Crystal & Symmetry & Case & Method & Theoretical band gap [eV] \\
\hline
Br$_2$O$_4$Pb$_2$SnTe & Amm2 & - & HSE06 & 2.26 \\
GaCrWO6 & P42nm & - & HSE06 & 3.04 \\
Cd2ZnS2Te & Imm2 & - & sX-LDA & 0.99 \\
Te$_2$Y$_3$Zn & Immm & - & r²SCAN+rVV10 & 0.00 \\
Cd$_2$Se$_4$SnZn & P1 & - & HSE06 & 1.36 \\
(110) AlAu$_2$Ti surface & Fm$\bar{3}$m & 6.8-Å-thick slab & HSE06 & 0.00 \\
AuPSr$_2$ & Fm$\bar{3}$m & - & HSE06 & 0.91 \\
Cs2NaLiTe2 & Ibam & - & HSE06 & 3.02 \\
Ca$_5$Mg$_2$ & R$\bar{3}$m & - & r2SCAN & 0.00 \\
Ru$_3$Ta$_4$W & P4/mmm & - & r2SCAN & 0.00 \\
Al$_4$Pt$_2$Ti & R$\bar{3}$m & ε$_{biax}$ = +0.75% in the (11$\bar{2}$0) plane & r2SCAN & 0.00 \\
InSiTe$_3$ & C2/m & - & HSE06 & 1.10 \\